Simulation summary

When tetragonal Ti3Sn [#139] is calculated with HSE, the conventional cell volume is 142.4 Å³, the number of atoms in the cell is 8 and the volume per atom is 17.80 Å³.
When cubic BaSrWAlO6 [#216] is calculated with LAK, the conventional cell volume is 492.4 Å³, the number of formula units Z is 4 and the volume per atom is 12.31 Å³.
We ran r²SCAN on orthorhombic Al2Si [#71] and found that its unit cell volume is 90.36 Å³ and its number of formula units Z is 2.
When tetragonal Rb2SF4Br2 [#139] is calculated with vdW-DF3-opt2, the conventional cell volume is 435.9 Å³ and the number of formula units Z is 2.
We ran PET-MAD-S 1.6 (machine-learned potential) on LaCuN [P4/nmm] and found that its cell volume (Z = 2) is 101.1 Å³ and its volume per atom is 16.85 Å³.
When cuprite-type silver oxide is calculated with PBE+D3, the unit cell volume (Z = 2) is 110.8 Å³ and the volume per atom is 18.47 Å³.
We ran r²SCAN+rVV10 on monoclinic ZrBr4 (zirconium tetrabromide) [#14] and found that its cell volume V is 309.7 Å³, its number of atoms in the cell is 10 and its volume per atom is 30.97 Å³.
When hexagonal TbScB4 [#191] is calculated with r²SCAN, the volume of the conventional unit cell (6 atoms) is 66.72 Å³.
We ran PET-OMat-S (machine-learned potential) on tetragonal NiPO4 (nickel(III) phosphate) [#109] and found that its unit cell volume is 218.5 Å³ and its number of formula units Z is 4.
When tetragonal NaAuF4 (sodium tetrafluoroaurate) [#88] is calculated with r²SCAN, the unit-cell volume (24 atoms) is 340.3 Å³ and the volume per atom is 14.18 Å³.
We ran r²SCAN on tetragonal AgAu12Zn3 [#123] and found that its unit cell volume (16 atoms) is 269.6 Å³.
When hexagonal Mo4B2SnGe [#187] is calculated with GGA-PBEsol, the cell volume is 112.1 Å³ and the number of formula units Z is 1.
We ran r²SCAN on Sc5Mg4Pt4 [I4/m] and found that its cell volume V is 503.9 Å³, its number of atoms in the cell is 26 and its volume per atom is 19.38 Å³.
We ran r²SCAN on CaRu2Al2B [P4/mmm] and found that its volume of the unit cell (Z = 1) is 96.96 Å³ and its volume per atom is 16.16 Å³.
When tetragonal Gd3O4Br [#123] is calculated with r²SCAN+rVV10, the conventional cell volume (Z = 1) is 139.2 Å³ and the volume per atom is 17.40 Å³.
We ran PBEsol+D3 on trigonal InS (indium monosulfide) [#164] and found that its conventional cell volume (Z = 2) is 98.95 Å³.